DFT-r2SCAN gives triclinic Hg16Cd15TcO16Se16 (P1) a unit cell volume of 1383 Å³, a number of atoms in the cell of 64 and a volume per atom of 21.61 Å³. r2SCAN+D3(BJ)-ATM+SOC predicts that trigonal Sn3Se4Te2 (P3m1) has a volume of the conventional unit cell (Z = 1) of 257.4 Å³.